## strontium titanate (space group P4mm, No. 99), on the lattice of BaTiO3
GGA-PBEsol results
average nearest-neighbor distance: 2.057 angstrom
⟨dNN⟩ (Sr site, 12-fold coordination): 2.827 angstrom

## C15 TaCr2
r²SCAN results
average Bader volume of Ta: 15.3 Å³
average Bader volume of Cr: 12.8 Å³